Calculated properties

| crystal | symmetry | case | functional | median free path of the heat carriers [nm] | median group velocity vg of the heat carriers [km s⁻¹] | median phonon lifetime (heat-carrying modes) [ps] |
|---|---|---|---|---|---|---|
| Ca₂Mo₃O₈ | P1̄, #2 | at 300 K | r²SCAN+U | 33 | 3.0 | 9.9 |
| Ag₂LaO₄ | C2/c, #15 | at 300 K | r²SCAN | 66 | 2.4 | 23 |
| Mg2MnCr3S8 | R-3m | at 600 K | r²SCAN | 44 | 3.5 | 11 |
| S₈V₇ | P1̄, #2 | at 600 K | r²SCAN | 25 | 3.5 | 6.4 |